[r²SCAN+U+rVV10] Br8Fe2HgRb [P-1]: effective mass of electrons at an angle of 20° to the crystallographic a axis = 20 m_e
[r²SCAN] BeKS4U [P2_1/m]: electron effective mass along [100] = 0.77 m_e, electron effective mass along the b axis = 12 m_e
[r²SCAN+rVV10] BrHTl [Immm]: electron effective mass along [100] = 0.34 m_e, electron effective mass along the b axis = 0.34 m_e, electron effective mass along the c axis = 3.6 m_e
[r²SCAN+U] F6InLi2V [P1]: electron mass 15° off the [01−1] direction = 21 m_e, electron mass 6° off the [110] direction = 42 m_e
[r²SCAN] CuO5TiZr [P2_12_12_1]: electron effective mass along the b axis = 4.4 m_e, electron effective mass along [100] = 5.3 m_e, electron effective mass along the c axis = 44 m_e
[r²SCAN+rVV10] C24H20Cd2Cl2N12O2 [P-1]: effective mass of electrons at an angle of 2° to the crystallographic a axis = 1.4 m_e, conduction-band effective mass at 10° to the b direction = 16 m_e
[r²SCAN] double perovskite Ca2GaO6Ta: m_e* (6° from c*) = 1.2 m_e, electron effective mass along the b axis = 1.5 m_e, effective mass of electrons at an angle of 6° to the crystallographic a axis = 1.9 m_e
[r²SCAN+U] Ce2LaO8U [Pmmm]: electron effective mass along the b axis = 9.3 m_e, electron effective mass along [100] = 12 m_e, electron effective mass along the c axis = 14 m_e
[r²SCAN+rVV10] MnNp2S6Tl2 [C2/m]: effective mass of electrons at an angle of 2° to the crystallographic a axis = 12 m_e, electron effective mass along the b axis = 16 m_e, m_e* (2° from c*) = 47 m_e
[r²SCAN+rVV10] Cl6CsYZn [P312]: in-plane (ab) electron effective mass = 0.87 m_e, electron effective mass along the c axis = 1.8 m_e
[r²SCAN+rVV10] C14H18CuIN4S2 [C2/c]: electron effective mass along the c axis = 10 m_e, electron effective mass along the b axis = 15 m_e
[r²SCAN] K2LiNaO2 [Ibam]: electron effective mass along [100] = 0.42 m_e, electron effective mass along the b axis = 0.46 m_e, electron effective mass along the c axis = 0.48 m_e
[r²SCAN+rVV10] C13H9BCl3N [P-1]: electron mass 12° off the [10−1] direction = 1.0 m_e, electron mass 5° off the [1−10] direction = 3.8 m_e, electron mass 4° off the [111] direction = 27 m_e
[r²SCAN] Cs2H6O6Pb [R-3]: in-plane (ab) electron effective mass = 0.62 m_e, electron effective mass along the c axis = 0.51 m_e
[r²SCAN+U] Fe2Na4O5 [P2_1/c]: electron effective mass at 4° from the normal to the bc plane = 0.69 m_e, electron effective mass along the b axis = 0.79 m_e, m_e* (4° from [001]) = 0.85 m_e
[r²SCAN] AlN [P4_2/mnm]: in-plane (ab) electron effective mass = 0.35 m_e, electron effective mass along the c axis = 0.37 m_e